ZrIn (P4/mmm), (101) surface by DFT (r2SCAN) => adsorption energy of whole H2O in r2SCAN -0.80 eV
tetragonal Fe$_{4}$ZrP$_{2}$ (P4$_{2}$/mnm), (001) surface, terminated by Fe4ZrP2 over Fe4ZrP2 by DFT (r2SCAN) => work function 4.22 eV
monoclinic Y$_{5}$PSe$_{5}$ (C2/m) by r²SCAN+rVV10 => elastic constant (C44) 29.9 GPa, elastic constant (C55) 58.4 GPa, elastic constant (C66) 32.0 GPa, elastic constant (C15) -19.4 GPa, elastic constant (C25) 2.0 GPa, elastic constant (C35) 19.1 GPa
monoclinic Sn$_{8}$Au$_{2}$Pt (C2/m) by DFT (r2SCAN) => absorption of a small sphere in water (400 to 700 nm) 9.0 μm²/μm³, absorption of a small sphere in water (700 to 1350 nm) 2.3 μm²/μm³
cubic Ni$_{2}$Ti (Fd$\bar{3}$m) by DFT (r2SCAN) => formation energy -0.35 eV per atom
tetragonal Mo$_{2}$Y$_{2}$O$_{7}$ (I4$_{1}$/a) by r²SCAN+U, Reuss's bound at 300 K => Reuss bulk modulus at 300 K by r2SCAN+U 186.8 GPa
cubic Cu$_{7}$Pt (Fm$\bar{3}$m) by DFT (r2SCAN) => rms displacement along one axis at 0 K (Pt) 0.028 Å, rms displacement along one axis at 0 K (Cu) 0.042 Å
AlSb (F-43m) by HSE06+D3 => elastic constant C33 92.5 GPa, elastic constant C44 43.5 GPa, elastic constant C66 43.5 GPa; vs measured: C44 40.76 GPa (single crystal, 298 K)
orthorhombic MgCaSrAsP (Cmc2$_{1}$), n-type conduction by r²SCAN with spin–orbit coupling => highest power factor over relaxation time (300 K) 3.9 ×10¹⁰ W/(m K² s), highest power factor over relaxation time (600 K) 12 ×10¹⁰ W/(m K² s), highest power factor over relaxation time (900 K) 24 ×10¹⁰ W/(m K² s)
orthorhombic PtNiO$_{4}$ (Cmmm) by hybrid DFT (HSE06) => calculated least direct gap 0.66 eV
orthorhombic CuP$_{4}$Se$_{4}$I (Cmce) by HSE06, with r²SCAN's spin-orbit correction => calculated band gap in the cell 2.39 eV
hexagonal CdSe, Ta substitutional on Cd by DD-RSH-CAM (remark: further charges may be stable) => emission width at 300 K (hole capture at charge +1) 0.32 eV
Th3P4-type Ti$_{3}$N$_{4}$ (I$\bar{4}$3d) by hybrid DFT (HSE06) => calculated band gap 1.04 eV; vs measured: Ti3N4 (phase not stated): optical gap 0.93 eV
cubic U$_{3}$PaK$_{4}$O$_{12}$ (Im$\bar{3}$m) by r²SCAN+U => electron effective mass 2.50 electron masses
kalininite (Cr$_{2}$ZnS$_{4}$) by r²SCAN+D4 => formation energy -1.11 eV per atom
cubic In$_{2}$PtLi (Fm$\bar{3}$m) by DFT (r2SCAN) => phonon-limited resistivity at 300 K 9.0 μΩ cm